Cs2AgICl6 [I4/mmm]; r2SCAN+rVV10; m$_{e}$* (∥ ab): 0.086 mₑ
monoclinic nickel manganese chloride (Ni$_{2}$MnCl$_{6}$) [C2/m]; r2SCAN+U+rVV10; m$_{e}$*[010]: 2.8 mₑ; effective mass of electrons at an angle of 25° to [101]: 11 mₑ